DFT results

When Nb2O6Sr (#12) is calculated with DFT-r2SCAN, the nearest neighbours (Nb–O) is 1.81 Å and the nearest neighbours (Sr–O) is 2.50 Å.
When CMgNi2Ru (#123) is calculated with DFT-r2SCAN, the nearest neighbours (Ni–C) is 1.90 Å, the nearest neighbours (Ru–C) is 1.99 Å and the nearest neighbours (Mg–Ru) is 2.69 Å.
When Dy4O4(BO3)Cl (P21/c) is calculated with DFT-r2SCAN, the nearest neighbours (B–O) is 1.36 Å, the nearest neighbours (Dy–O) is 2.20 Å and the nearest neighbours (Dy–Cl) is 2.87 Å.
When Hf3Si (#139) is calculated with DFT-r2SCAN, the nearest neighbours (Hf–Hf) is 2.92 Å and the nearest neighbours (Hf–Si) is 2.92 Å.
We ran r2SCAN+U on CdCr2NdO8 (#119) and found that its nearest neighbours (Cr–O) is 1.65 Å, its nearest neighbours (Nd–O) is 2.37 Å and its nearest neighbours (Cd–O) is 2.40 Å.
When As4Ba2Li4Sr (#71) is calculated with DFT-r2SCAN, the nearest neighbours (As–As) is 2.51 Å, the nearest neighbours (Li–Li) is 2.73 Å, the nearest neighbours (Li–As) is 2.78 Å, the nearest neighbours (Sr–As) is 3.21 Å and the nearest neighbours (Li–Ba) is 3.25 Å.
We ran r2SCAN+rVV10 on C8H14N4OS (#2) and found that its nearest neighbours (H–N) is 1.02 Å, its nearest neighbours (C–H) is 1.09 Å, its nearest neighbours (C–O) is 1.23 Å, its nearest neighbours (C–N) is 1.30 Å, its nearest neighbours (C–C) is 1.46 Å and its nearest neighbours (C–S) is 1.74 Å.
We ran r2SCAN+U on Ba2Cu2F12Fe (#2) and found that its nearest neighbours (Cu–F) is 1.86 Å, its nearest neighbours (Fe–F) is 1.90 Å and its nearest neighbours (Ba–F) is 2.70 Å.
We ran DFT-r2SCAN on IrRh5W2 (#38) and found that its nearest neighbours (Rh–Rh) is 2.68 Å, its nearest neighbours (W–Rh) is 2.68 Å and its nearest neighbours (W–Ir) is 2.69 Å.
When LaPaGe2O8 (I-4m2) is calculated with DFT-r2SCAN, the nearest neighbours (Ge–O) is 1.75 Å, the nearest neighbours (Pa–O) is 2.28 Å and the nearest neighbours (La–O) is 2.38 Å.
We ran DFT-r2SCAN on MnNaP (#129) and found that its nearest neighbours (Mn–P) is 2.46 Å and its nearest neighbours (Na–P) is 2.98 Å.
When Cu2S3Ti (#11) is calculated with r2SCAN+rVV10, the nearest neighbours (Ti–S) is 2.25 Å and the nearest neighbours (Cu–S) is 2.28 Å.